DFT results

HSE run on rhombohedral O6V3Zr (R-3, #148) (remark: doubtful: the run may have ended in a false, metastable or unconverged electronic or spin state) finished: mean atomic volume = 12 Å3/atom